DFT results

Calculations on triclinic BaSrZnCd3Al2Si2 (P1) with mBEEF (remark: doubtful: it includes the strain energy of another functional's geometry) yield a ΔE_f of -0.26 eV/atom. With DFT-r2SCAN, we obtain for LiErSe2 (R-3m) a ΔE_f of -1.96 eV/atom. With DFT-r2SCAN, we obtain for tetragonal LaPd2Ga2 (P4/nmm) a ΔE_f of -0.87 eV/atom. With DFT-r2SCAN, we obtain for NbAu (Pmmn) a ΔE_f of -0.13 eV/atom. Calculations on tetragonal AuNpN (P4/nmm) with DFT-r2SCAN yield a ΔE_f of -1.14 eV/atom. Calculations on cubic TaPtCu4 (F-43m) with DFT-r2SCAN yield a ΔE_f of -0.20 eV/atom. Calculations on rhombohedral Cs4SrH6 (R-3c) with r2SCAN+rVV10 yield a ΔE_f of -0.37 eV/atom. Calculations on CsRbKH3 (P21/m) with r2SCAN+rVV10 yield a ΔE_f of -0.28 eV/atom. With DFT-PBEsol, we obtain for rhombohedral Sc2SbSe (R-3m) a ΔE_f of -1.33 eV/atom. Calculations on monoclinic Rb3KTl2Br6 (C2/m) with r2SCAN+rVV10 yield a ΔE_f of -1.62 eV/atom. Calculations on monoclinic SrCo2GeP (Cm) with MACE-MPA-0 (machine-learned potential) yield a ΔE_f of -0.64 eV/atom. Calculations on tetragonal ZrMnCoSi2 (I-4m2) with DFT-r2SCAN yield a ΔE_f of -0.64 eV/atom.